At the r2SCAN+SOC level, ScZr4 [I4/m] shows a formation energy per atom of 0.0 eV atom⁻¹.